First-principles data

Calculations on A15 Mo3Os(1 0 0) with RPBE yield an adsorption energy of whole N2 in RPBE of -1.30 eV.
Calculations on the (001) surface of VW2MnB4 (Pmm2) with RPBE yield an adsorption energy of whole N2 in RPBE of -0.18 eV.
With RPBE, we obtain for hexagonal Ga1 Ni3 Y2(10-12) (P63/mmc) an adsorption energy of whole N2 in RPBE of -0.44 eV.